Calculations on C$_2$H$_{10}$As$_2$N$_2$O$_4$ (space group No. 15) with r²SCAN+rVV10 yield a ratio of bulk modulus to shear modulus of 2.21, a compressional wave velocity of 3.66 km s⁻¹, a transverse speed of sound of 1.95 km s⁻¹, an average acoustic velocity of 2.18 km s⁻¹, a Debye characteristic temperature of 304 K and a minimum lattice thermal conductivity of 0.93 W/mK.
With r2SCAN meta-GGA, we obtain for Sr$_2$AgAu$_3$Al$_4$ (space group No. 115) (remark: metallic, and in good metals electrons carry most of the heat) a ratio of bulk modulus to shear modulus of 2.62, a compressional wave velocity of 3.95 km s⁻¹, a transverse speed of sound of 1.99 km s⁻¹, an average acoustic velocity of 2.23 km s⁻¹, a Debye characteristic temperature of 239 K and a minimum lattice thermal conductivity of 0.57 W/mK.
With r2SCAN meta-GGA, we obtain for Ir$_3$Zn$_2$ (space group No. 166) (remark: metallic, and in good metals electrons carry most of the heat) a ratio of bulk modulus to shear modulus of 2.34, a compressional wave velocity of 4.88 km s⁻¹, a transverse speed of sound of 2.54 km s⁻¹, an average acoustic velocity of 2.85 km s⁻¹, a Debye characteristic temperature of 352 K and a minimum lattice thermal conductivity of 0.96 W/mK.
Calculations on Ba$_6$IrPt$_2$Au (space group No. 146) with r2SCAN meta-GGA (remark: metallic, and in good metals electrons carry most of the heat) yield a ratio of bulk modulus to shear modulus of 2.63, a compressional wave velocity of 2.47 km s⁻¹, a transverse speed of sound of 1.24 km s⁻¹, an average acoustic velocity of 1.39 km s⁻¹, a Debye characteristic temperature of 122 K and a minimum lattice thermal conductivity of 0.24 W/mK.
Calculations on TiMo$_2$Ge$_6$ (space group No. 21) with r2SCAN meta-GGA (remark: metallic, and in good metals electrons carry most of the heat) yield a ratio of bulk modulus to shear modulus of 1.37, a compressional wave velocity of 6.17 km s⁻¹, a transverse speed of sound of 3.75 km s⁻¹, an average acoustic velocity of 4.15 km s⁻¹, a Debye characteristic temperature of 497 K and a minimum lattice thermal conductivity of 1.2 W/mK.
Calculations on Na2Co(SO4)2·4H2O (space group P21/c) with r²SCAN+U yield a ratio of bulk modulus to shear modulus of 1.78, a compressional wave velocity of 5.20 km s⁻¹, a transverse speed of sound of 2.94 km s⁻¹, an average acoustic velocity of 3.27 km s⁻¹, a Debye characteristic temperature of 455 K and a minimum lattice thermal conductivity of 1.3 W/mK.
With r2SCAN meta-GGA, we obtain for Ba2GeS3F2 (space group Pnma) a ratio of bulk modulus to shear modulus of 1.87, a compressional wave velocity of 4.24 km s⁻¹, a transverse speed of sound of 2.37 km s⁻¹, an average acoustic velocity of 2.64 km s⁻¹, a Debye characteristic temperature of 276 K and a minimum lattice thermal conductivity of 0.62 W/mK.
With r²SCAN+rVV10, we obtain for Ba$_2$MgS$_3$ (space group No. 62) a ratio of bulk modulus to shear modulus of 1.77, a compressional wave velocity of 4.58 km s⁻¹, a transverse speed of sound of 2.60 km s⁻¹, an average acoustic velocity of 2.89 km s⁻¹, a Debye characteristic temperature of 285 K and a minimum lattice thermal conductivity of 0.60 W/mK.
With r2SCAN meta-GGA, we obtain for orthorhombic platinum silicide (remark: metallic, and in good metals electrons carry most of the heat) a ratio of bulk modulus to shear modulus of 2.47, a compressional wave velocity of 4.86 km s⁻¹, a transverse speed of sound of 2.49 km s⁻¹, an average acoustic velocity of 2.79 km s⁻¹, a Debye characteristic temperature of 337 K and a minimum lattice thermal conductivity of 0.90 W/mK.
With r²SCAN+rVV10, we obtain for La$_4$IrAsSe$_2$ (space group No. 10) (remark: metallic, and in good metals electrons carry most of the heat) a ratio of bulk modulus to shear modulus of 2.37, a compressional wave velocity of 3.89 km s⁻¹, a transverse speed of sound of 2.02 km s⁻¹, an average acoustic velocity of 2.26 km s⁻¹, a Debye characteristic temperature of 220 K and a minimum lattice thermal conductivity of 0.47 W/mK.
Calculations on BaSr$_2$Y$_2$Cu$_2$PtO$_{10}$ (space group No. 8) with r2SCAN meta-GGA yield a ratio of bulk modulus to shear modulus of 2.24, a compressional wave velocity of 5.30 km s⁻¹, a transverse speed of sound of 2.80 km s⁻¹, an average acoustic velocity of 3.13 km s⁻¹, a Debye characteristic temperature of 389 K and a minimum lattice thermal conductivity of 1.1 W/mK.
With r2SCAN meta-GGA, we obtain for Cu$_6$CoGeS$_8$ (space group No. 216) (remark: metallic, and in good metals electrons carry most of the heat) a ratio of bulk modulus to shear modulus of 3.07, a compressional wave velocity of 5.22 km s⁻¹, a transverse speed of sound of 2.49 km s⁻¹, an average acoustic velocity of 2.80 km s⁻¹, a Debye characteristic temperature of 320 K and a minimum lattice thermal conductivity of 0.84 W/mK.
Calculations on monoclinic MnC2O4·2H2O with r²SCAN+U+rVV10 yield a ratio of bulk modulus to shear modulus of 2.20, a compressional wave velocity of 4.60 km s⁻¹, a transverse speed of sound of 2.44 km s⁻¹, an average acoustic velocity of 2.73 km s⁻¹, a Debye characteristic temperature of 386 K and a minimum lattice thermal conductivity of 1.2 W/mK.
Calculations on Y3Mg3IrCuZn (space group P-6) with r2SCAN meta-GGA (remark: metallic, and in good metals electrons carry most of the heat) yield a ratio of bulk modulus to shear modulus of 2.58, a compressional wave velocity of 4.20 km s⁻¹, a transverse speed of sound of 2.12 km s⁻¹, an average acoustic velocity of 2.38 km s⁻¹, a Debye characteristic temperature of 254 K and a minimum lattice thermal conductivity of 0.61 W/mK.
Calculations on La2GeSe (space group P4/mmm) with r²SCAN+rVV10 (remark: metallic, and in good metals electrons carry most of the heat) yield a ratio of bulk modulus to shear modulus of 1.75, a compressional wave velocity of 4.39 km s⁻¹, a transverse speed of sound of 2.50 km s⁻¹, an average acoustic velocity of 2.78 km s⁻¹, a Debye characteristic temperature of 269 K and a minimum lattice thermal conductivity of 0.55 W/mK.
Calculations on LuPdIn (space group P-62m) with r2SCAN meta-GGA (remark: metallic, and in good metals electrons carry most of the heat) yield a ratio of bulk modulus to shear modulus of 2.84, a compressional wave velocity of 3.76 km s⁻¹, a transverse speed of sound of 1.84 km s⁻¹, an average acoustic velocity of 2.07 km s⁻¹, a Debye characteristic temperature of 224 K and a minimum lattice thermal conductivity of 0.55 W/mK.